{"formula": "Na4SnS4", "sg": "P-421c", "xc": "r2SCAN shifted to the HSE06 gap", "direct absorption onset at α = 1 μm⁻¹ [eV]": 3.36, "theoretical optical absorption onset relative to Eg [eV]": 0.17, "direct absorption onset at α = 10 μm⁻¹ [eV]": 3.93, "α at 589 nm (direct transitions only) [per μm]": 0.00, "ideal solar cell efficiency for a 0.5 μm thick absorber with direct absorption only [%]": 2.1}
{"formula": "InGa₅Sb₆", "sg": "R3, No. 146", "case": "(0001) biaxial strain, ε = -1%", "xc": "PET-OMAD-S (machine-learned potential)", "volume per atom [Å3/atom]": 29.0}
{"formula": "WO₂(TeO₃)", "sg": "Cc, No. 9", "xc": "r²SCAN", "number of 2p electrons per oxygen atom in filled states": 4.9, "occupied O 2p band centre relative to the VBM [eV]": -2.83}
{"formula": "monoclinic Cu₂GeS₃", "xc": "r²SCAN", "energy above the convex hull [meV atom⁻¹]": 9, "E_coh [eV/atom]": 3.83, "D_calc [g/cc]": 4.48, "experimental value": "density 4.36 g/cm³"}
{"formula": "Ta₄SiB", "sg": "P4/mcc, No. 124", "xc": "r²SCAN", "volume per atom [Å3/atom]": 14.8}
{"formula": "ω-Nb", "sg": "P6/mmm", "case": "-1.5% uniaxial strain along [1-100]", "xc": "HSE", "lowest optical-branch frequency at the BZ center (negative for an imaginary mode) [cm^-1]": -165.0}
{"formula": "TaW3", "sg": "Immm", "xc": "GGA-PBEsol", "N(E) within ~0.2 eV of EF [states/eV per atom]": 0.372, "⟨vF⟩ [10⁵ m/s]": 7.893}
{"formula": "Cu₂HgSiSe₂S₂", "sg": "Fmm2, No. 42", "case": "Se-site vacancy (V(Se))", "xc": "DD-RSH-CAM", "(2+/0) CTL above the VBM [eV]": 0.45, "(2+/0) CTL below the CBM [eV]": 1.26, "(0/−) CTL above the VBM [eV]": 1.50, "(0/−) CTL below the CBM [eV]": 0.21}
{"formula": "SrCdGa₄O₈", "sg": "Imm2, No. 44", "xc": "r²SCAN", "CBM effective mass [m_0]": 0.31}
{"formula": "ZrTaSi", "sg": "I4/mmm, No. 139", "xc": "GAM", "N(E) within ~0.2 eV of EF [states/eV per atom]": 0.420}
{"formula": "PtCoO₂ (011̄2) covered by indium (101)", "xc": "r2SCAN+rVV10", "remark": "this method failed its lab check", "work of separation (WoS) [J/m²]": 1.65, "W_adh (upper limit 2 × metal surface energy) [J/m²]": 1.03, "wetting angle [degrees]": 0}
{"formula": "CaAl₂O₄", "sg": "P2₁/m, No. 11", "case": "N at the O position (N(O)), site multiplicity 2, Wyckoff letter e, coordinates 0.14 0.25 0.07", "xc": "HSE", "remark": "further charges may be stable", "(3+/+) CTL above the VBM [eV]": 0.69, "(3+/+) CTL below the CBM [eV]": 6.19, "(+/0) CTL above the VBM [eV]": 0.84, "(+/0) CTL below the CBM [eV]": 6.04, "(0/−) CTL above the VBM [eV]": 2.25, "(0/−) CTL below the CBM [eV]": 4.63}
{"formula": "L10 MnGa(100)", "sg": "P4/mmm, No. 123", "case": "outermost layer Mn, subsurface Ga and, on the other side, outermost layer Ga, subsurface Mn", "xc": "r²SCAN", "average surface energy [J/m²]": 1.53, "half the trace of the mean surface stress tensor (tensile positive) [N/m]": 1.1}
{"formula": "InTeS2", "sg": "R-3m", "xc": "r2SCAN+rVV10", "occupied Te 5p band centre relative to EF [eV]": -2.73, "number of 3p electrons per sulfur atom in filled states": 4.6, "occupied S 3p band centre relative to EF [eV]": -3.84}
{"formula": "ilmenite NaSbO3", "sg": "R-3", "xc": "r²SCAN", "C11 [GPa]": 223, "C12 [GPa]": 100, "C13 [GPa]": 29.4, "C33 [GPa]": 96.9, "C44 [GPa]": 24.6, "C14 [GPa]": 6.4}
{"formula": "Pb₃Sn₃S₂Se₄", "sg": "P3̄m1, No. 164", "case": "+2.25% axial strain along [11̄00] at fixed cross-section", "xc": "SG4", "lowest optical-branch frequency at the BZ center (negative for an imaginary mode) [cm^-1]": 29.01}